Computed values

1. AgPd$_{5}$Te$_{8}$ (space group #216): r²SCAN unit-cell volume 1464 Å³, number of formula units Z 4, volume per atom 26.15 Å³
2. AsIn$_{4}$Sb$_{3}$ (space group #121): GGA-PBEsol unit-cell volume 409.2 Å³, number of formula units Z 2